hybrid DFT (HSE06) predicts that Li2BaO2 (P4/mbm) has a volume of the unit cell of 140.6 Å³ and a number of atoms in the cell of 10.